DFT results

1. Ni2 Ta5 V1 (P-4m2): HSE06 hybrid DFT (remark: doubtful: it includes the strain energy of another functional's geometry) mixing energy relative to Ta3Ni and V3Ni in the Pm-3n structure 23.40 meV per atom